Within HSE06, cubic MoF3 (No. 221) is found to have a computed band gap of 4.1 eV.